First-principles data

When the Pb$_3$SnS$_4$(010) surface in C2/m, monoclinic (6.2 Å slab) is calculated with DFT (PBEsol), the surface energy γ is 0.6 J/m².

When the SrCO$_3$(11$\bar{2}$2) surface in P6$_3$/mmc, hexagonal is calculated with DFT (r2SCAN), the surface energy γ is 0.2 J/m².